Computed values

Formula  Space group  Functional  Result
Ca4Hg3Zn4F18  P-1  DFT-r2SCAN  unit cell volume (Z = 1) 415.9 Å³
Ca2TiNbO6  P4/mmm  PET-OMat-S (machine-learned potential)  unit cell volume (Z = 1) 125.9 Å³; volume per atom 12.59 Å³
simple cubic As  -  optB88-vdW  unit cell volume 20.71 Å³; number of atoms in the cell 1
Y2PdSi  Amm2  DFT-PBEsol  unit cell volume 174.2 Å³; number of formula units Z 2; volume per atom 21.77 Å³
Na2Hf3BS4  R-3m  DFT-r2SCAN  unit cell volume (hexagonal axes) 546.3 Å³; number of atoms in the cell 30; volume per atom 18.21 Å³
La8LuSc7O24  P-1  DFT-HSE06  unit cell volume 537.2 Å³; number of formula units Z 1
Ba2Sr3Pt  C2/m  WC  unit cell volume 526.7 Å³; number of atoms in the cell 12; volume per atom 43.89 Å³
ZrIr2Zn  P4/mmm  DFT-r2SCAN  unit cell volume 62.02 Å³; number of formula units Z 1; volume per atom 15.51 Å³
InGaSe2  I222  PET-OMat-S (machine-learned potential)  unit cell volume 427.3 Å³; number of formula units Z 4; volume per atom 26.70 Å³
zinc-blende CdTe  -  MACE-MPA-0 (machine-learned potential)  unit cell volume 294.6 Å³; number of formula units Z 4
Ni2Te  P4/nmm  r2SCAN+rVV10  unit cell volume 273.8 Å³; number of atoms in the cell 18; volume per atom 15.21 Å³
C7H4Cl2O  P21  HSE06+D3  unit cell volume 360.0 Å³; number of atoms in the cell 28; volume per atom 12.86 Å³
TiWRu2  P4/mmm  PET-OMat-S (machine-learned potential)  unit cell volume (4 atoms) 59.13 Å³; volume per atom 14.78 Å³
LaPtGe  Fdd2  DFT-PBEsol  unit cell volume 538.0 Å³; number of atoms in the cell 24
Ba3P3O10Cl  Pca21  vdW-DF3-opt2  unit cell volume (68 atoms) 1120 Å³
Ca2Eu2P2O  I4/mmm  DFT-r2SCAN  unit cell volume 317.2 Å³; number of atoms in the cell 14
TiPd4Te6Se4  P3m1  vdW-DF-cx  unit cell volume (Z = 1) 347.8 Å³; volume per atom 23.19 Å³
FeCr4VS8  P2/m  DFT-r2SCAN  unit cell volume (Z = 1) 235.3 Å³; volume per atom 16.81 Å³
ordered Hf0.5Zr0.5TaS4  P422  DFT-PBEsol  unit cell volume 229.2 Å³; number of atoms in the cell 12
Co2Pt3Cd  P4/mmm  DFT-r2SCAN  unit cell volume (6 atoms) 87.24 Å³
CsOsF6  R-3  r2SCANh  unit cell volume (hexagonal axes, Z = 3) 427.3 Å³
HfTi3Pt6Ni6  Fmm2  MACE-MPA-0 (machine-learned potential)  unit cell volume 889.8 Å³; number of formula units Z 4
Rb3WCl2F6  P-3m1  r2SCAN+U  unit cell volume 267.1 Å³; number of formula units Z 1
Na4HgAs2  R-3m  DFT (LDA)  unit cell volume (hexagonal axes) 556.2 Å³; number of atoms in the cell 21